Computed values

P-4m2 Ga2AsP(100) [zincblende (110)] grown on F-43m AlAs(110) by r2SCAN+rVV10 with dielectric-dependent hybrid r2SCAN band edges (remark: not checked against measurements) → ΔEv (Ga2AsP relative to AlAs) 0.46 eV, ΔEc (Ga2AsP relative to AlAs) 0.06 eV